Computed values

PN4H8I [P4/nbm]
functional: r²SCAN+rVV10 shifted to the HSE06 gap
long-wavelength refractive index: 1.68
ion-clamped dielectric constant: 2.83
index of refraction at 589 nm: 1.71
birefringence in the long-wavelength limit: 0.074
optical anisotropy Δn (589 nm): 0.077
νd: 37

IrO4Rh [Cmmm]
functional: r²SCAN
elastic stiffness C11: 537 GPa
elastic stiffness C12: 67.8 GPa
elastic stiffness C13: 194 GPa
elastic stiffness C22: 483 GPa
elastic stiffness C23: 196 GPa
elastic stiffness C33: 603 GPa

MgCoZn [P4122]
functional: r²SCAN
maximum local magnetic moment: 1.68 μ_B
saturation magnetization: 0.00 T
magnitude of the spin polarisation of the Fermi-level density of states: 0.00 %
magnetic energy difference ΔE = E_other − EFM (lowest-energy other order): -9 meV per magnetic atom

Ba2S2Se2Sn [P21/m]
functional: HSE06
calculated VBM–CBM gap: 2.61 eV

Cr2IrRhZr4 [P4/mmm], on the lattice of Nb4Cr2IrRh
functional: r²SCAN
magnetization M: 0.22 μB/atom

In2Pd8Se(100) surface [P4/mmm], Pd5Se termination above Pd3In2 and, on the other side, Pd3In2 termination above Pd5Se
functional: r²SCAN
average surface energy: 1.30 J/m2
directionally averaged mean tensile surface stress f: 1.2 N/m

Al4C2SSe [I-4]
functional: r²SCAN with independent particles and HSE06's gap, where absorption reaches 1 per μm
remark: 1.52 eV above the gap
photon energy at α = 1 × 10⁴ cm⁻¹: 3.81 eV

dodecacalcium hepta-aluminate (Ca12Al14O33) [I-4]
functional: r²SCAN
bulk modulus divided by modulus of rigidity: 1.96
longitudinal acoustic velocity: 8.12 km/s
transverse sound velocity: 4.47 km/s
Debye velocity: 4.99 km/s
Debye characteristic temperature: 608 K
minimum lattice thermal conductivity: 1.6 W/mK
expt.: Ca12Al14O33 (I-43d): Debye temperature = 604 K (calorimetric, electride C12A7:e-, most free O2- ions replaced by electrons, heat capacity)

AgAuCuGa [F-43m]
functional: r²SCAN
450 nm reflectance: 47 %
550 nm reflectance: 31 %
633 nm reflectance: 89 %
650 nm reflectance: 90 %

C7H5KO5S [P-1]
functional: r²SCAN+rVV10
shear modulus: 8.5 GPa
Young's modulus E: 22.6 GPa
Poisson ratio (ν): 0.33
crystallographic density Dx: 1.93 g/cc
bulk modulus (K): 15.0 GPa
universal elastic anisotropy (AU): 10

AlIn2Y2 [C2/m]
functional: r²SCAN
electronic density of states at the Fermi level N(EF): 0.62 per eV per atom

Al8DyFe4 [I4/mmm]
functional: r²SCAN
ε1 at 633 nm: 0.03
ε2 at 633 nm: 18

CoFeHf2In2Ir2 [P-4m2]
functional: r²SCAN
Vzz(Co): 0.66 ×10²¹ V/m²
asymmetry parameter η of the Co EFG tensor: 0.66
Co NQCC (absolute value): 6.66 MHz
highest nuclear quadrupole resonance frequency of cobalt: 1.36 MHz
Vzz(In): -1.08 ×10²¹ V/m²
asymmetry parameter η of the In EFG tensor: 0.71

AsNiSe [P213]
functional: r²SCAN
3d orbital population per Ni atom (occupied states): 8.8
centroid of the occupied Ni 3d PDOS (EF = 0): -2.54 eV
4s orbital population per As atom (occupied states): 1.8
centroid of the occupied As 4s PDOS (EF = 0): -11.15 eV
4p orbital population per As atom (occupied states): 3.3
centroid of the occupied As 4p PDOS (EF = 0): -4.03 eV

LaNb3O12Sr3 [R3], neutral missing Nb atom
functional: r²SCAN
change in total cell magnetization due to one vacancy: 1 μ_B

Br6Rb2Zr [I4/m], Cs substituting for Rb, 1 in 8
functional: evGW@r²SCAN
calculated width of the largest electronic gap close to EF: 5.828 eV
calculated HOMO-LUMO gap: 5.828 eV

Cd2Se3TeZn2(11-1) surface [C2]
functional: r²SCAN+rVV10
surface formation energy: 0.47 J/m2

Cl2FInMn [P4/mmm]
functional: r²SCAN+U shifted to the HSE06 gap
long-wavelength refractive index: 2.06
ion-clamped dielectric constant: 4.25
index of refraction at 589 nm: 2.17
birefringence in the long-wavelength limit: 0.009
optical anisotropy Δn (589 nm): 0.030
direct absorption edge (α = 1 μm⁻¹): 2.66 eV

Cmcm BaPd(010) on Fm-3m PtIn2(110)
functional: r²SCAN+rVV10
work of separation: 1.37 J/m2
minimum atom–atom distance between film and substrate: 2.90 angstrom
V_CPD: -2.37 eV

C44H32O2P2 [C2]
functional: r²SCAN+rVV10
2p orbital population per C atom (occupied states): 2.9
occupied C 2p band center relative to the valence band maximum: -4.83 eV
1s orbital population per H atom (occupied states): 0.7
occupied H 1s band center relative to the valence band maximum: -5.94 eV
3p orbital population per P atom (occupied states): 2.4
occupied P 3p band center relative to the valence band maximum: -3.40 eV

HgSSe2Te3Zn5 [Pm]
functional: TASK
directionally averaged hole effective mass (harmonic mean): 0.330 m_0

Mn3(SeO3)4 [P21/c]
functional: r²SCAN+U
E_f: -1.29 eV/atom

Ba3O6Ti2 [I4/mmm]
functional: r²SCAN+U
Bader partial charge averaged over Ba sites: 1.48 e
Bader partial charge averaged over Ti sites: 1.91 e
Bader partial charge averaged over O sites: -1.38 e

AlRh2Zn [P4/mmm]
functional: r²SCAN
electrical resistivity at 300 K: 3.4 micro-ohm cm